DFT results

## Mn5Cu2NdO12 in Immm, neutral oxygen-site vacancy (V_O)
r2SCAN with the RPA's correction results
RPA-corrected E_f(V_O): 2.76 eV

## AlGaCu2O4 in P-3m1, neutral oxygen-site vacancy (V_O)
r2SCAN with the RPA's correction results
RPA-corrected E_f(V_O): 5.14 eV